## orthorhombic WSnO4
PET-OMat-S (machine-learned potential) results
volume of the unit cell (24 atoms): 342.4 Å³
volume per atom: 14.27 Å³

## c-boron arsenide
r2SCAN meta-GGA results
unit cell volume: 109.6 Å³
number of atoms in the cell: 8

## CsHIF7 in P-1
GGA-PBE results
cell volume V (Z = 2): 371.8 Å³

## KZrAsO5 in C2/c
optPBE-vdW results
unit cell volume (32 atoms): 480.9 Å³